Simulation summary

* K2InGaS4 [#5], m/n superlattice, m = 1, n = 1: DFT-PBEsol V/N 32.2 A^3/atom
* NbCo2Ag [#225]: PET-OMat-S (machine-learned potential) V/N 13.8 A^3/atom
* YFe2Si2 [#139]: DFT (r2SCAN) V/N 15.6 A^3/atom
* Mg3Hf2TiIr3Ga3 [#44], +3.6% biaxial strain parallel to (001): DFT (r2SCAN) V/N 16.1 A^3/atom
* Cs3TaSeTe3 [R3m]: DFT-PBEsol V/N 44.9 A^3/atom
* stannite Cu2ZnSiTe4 [#121]: DFT (r2SCAN) V/N 26.6 A^3/atom
* AlNbO4 [F-43m]: SOGGA V/N 23.6 A^3/atom
* SnGe3Te4 [#160]: r²SCAN+rVV10 V/N 28.8 A^3/atom